Calculated properties

* LaTi0.875Ga0.125O3 [Pnma, orthorhombic], chemically disordered alloy: r2SCAN+U alloy mixing energy E_mix 2.7 meV atom⁻¹, Ω (regular solution model) 0.125 eV per shared site, crystallographic density Dx 6.29 g cm⁻³